Simulation summary

[r²SCAN] rhombohedral Ag3Sc3SnSe8 (space group R-3m): G = 19.5 GPa, Young's modulus = 52.6 GPa, Poisson's ratio = 0.35, density = 5.72 g cm⁻³, B = 56.8 GPa, AU = 1.7
[r2SCAN+rVV10] AuTa2Se6 (space group C2/m): G = 20.3 GPa, Young's modulus = 52.1 GPa, Poisson's ratio = 0.28, density = 8.37 g cm⁻³, B = 31.3 GPa, AU = 4.5
[r²SCAN] monoclinic HfAu4In (space group C2/m): G = 40.6 GPa, Young's modulus = 111 GPa, Poisson's ratio = 0.36, density = 16 g cm⁻³, B = 128 GPa, AU = 1.8
[r²SCAN] rhombohedral Na2Hg(CO3)2 (space group R-3): G = 15.3 GPa, Young's modulus = 42.6 GPa, Poisson's ratio = 0.39, density = 4.67 g cm⁻³, B = 63.0 GPa, AU = 2.5
[r2SCAN+rVV10] CsRbCd2MnTe4 (space group Ima2): G = 10 GPa, Young's modulus = 26 GPa
[r²SCAN] Zr2TiN2 (space group C2/m): G = 123 GPa, Young's modulus = 307 GPa
[r²SCAN] CrB-type TaB: G = 228 GPa, Young's modulus = 547 GPa
[r2SCAN+rVV10] C6H4Br2S (space group P21/c): G = 6.6 GPa, Young's modulus = 16.6 GPa, Poisson's ratio = 0.25, density = 2.46 g cm⁻³, B = 11.0 GPa, AU = 0.69
[r²SCAN] triclinic CsSnSe3 (space group P-1): G = 7 GPa, Young's modulus = 18 GPa
[r²SCAN] trigonal Nb3Mn8Ir (space group P3m1): G = 90.1 GPa, Young's modulus = 212 GPa, Poisson's ratio = 0.18, density = 8.82 g cm⁻³, B = 108 GPa, AU = 0.08
[r²SCAN] beta-K2SO4-type Cs2SeO4 (space group Pnma): G = 11.8 GPa, Young's modulus = 30.5 GPa, Poisson's ratio = 0.29, density = 4.44 g cm⁻³, B = 24.5 GPa, AU = 0.01 [experimental value: density = 4.4528 g/cm³ (293 K)]
[r2SCAN+rVV10] triclinic C6H8F5NS (space group P-1): G = 5.7 GPa, Young's modulus = 14.9 GPa, Poisson's ratio = 0.32, density = 1.80 g cm⁻³, B = 13.6 GPa, AU = 1.9
[r2SCAN+U] orthorhombic CrSiO3 (space group Fmmm): G = 57 GPa, Young's modulus = 143 GPa
[r2SCAN+rVV10] triclinic C5H11F3N2 (space group P-1): G = 5.1 GPa, Young's modulus = 13.6 GPa, Poisson's ratio = 0.35, density = 1.50 g cm⁻³, B = 14.6 GPa, AU = 2.8
[r²SCAN] monoclinic Zr8O3N2 (space group C2/m): G = 104 GPa, Young's modulus = 262 GPa, Poisson's ratio = 0.26, density = 6.93 g cm⁻³, B = 183 GPa, AU = 0.09
[r²SCAN] cubic Ca3Rh4Sn13 (space group Pm-3n): G = 29.3 GPa, Young's modulus = 78.3 GPa, Poisson's ratio = 0.34, density = 7.44 g cm⁻³, B = 79.7 GPa, AU = 0.57
[r²SCAN] tetragonal CuAgAl (space group I4mm): G = 38.0 GPa, Young's modulus = 104 GPa, Poisson's ratio = 0.36, density = 7.67 g cm⁻³, B = 127 GPa, AU = 11
[r²SCAN] MgCo6As3P (space group P-6m2): G = 85.3 GPa, Young's modulus = 219 GPa, Poisson's ratio = 0.28, density = 7.76 g cm⁻³, B = 169 GPa, AU = 0.04
[r²SCAN] orthorhombic Pt3V2S8 (space group Pbam): G = 24.1 GPa, Young's modulus = 59.9 GPa, Poisson's ratio = 0.24, density = 6.26 g cm⁻³, B = 35.2 GPa, AU = 2.8
[r²SCAN] monoclinic La3Pd4Si2 (space group C2/m): G = 21.9 GPa, Young's modulus = 60.9 GPa, Poisson's ratio = 0.39, density = 7.36 g cm⁻³, B = 89.2 GPa, AU = 0.80
[r2SCAN+rVV10] rhombohedral Y8Si3Te4S (space group R-3m): G = 46.0 GPa, Young's modulus = 113 GPa, Poisson's ratio = 0.23, density = 5.22 g cm⁻³, B = 70.1 GPa, AU = 0.75
[r²SCAN] hexagonal Li5Ni3N3 (space group P-62m): G = 51 GPa, Young's modulus = 127 GPa
[r2SCAN+rVV10] orthorhombic MgCl2·H2O (space group Pnma): G = 7.6 GPa, Young's modulus = 20.9 GPa, Poisson's ratio = 0.37, density = 2.10 g cm⁻³, B = 27.4 GPa, AU = 15
[r²SCAN] Sc6Sn2O (space group P-3m1): G = 49.3 GPa, Young's modulus = 124 GPa, Poisson's ratio = 0.26, density = 4.84 g cm⁻³, B = 85.1 GPa, AU = 0.10